Calculated properties

When MnPdAs in P4/nmm (transition: Curie) is calculated with r²SCAN linear response, Monte Carlo, the TC from linear-response Jij is 651 K. Experiment gives MnPdAs (Fe2P type, P-62m) a Curie temperature of 210 K (canted ferromagnet).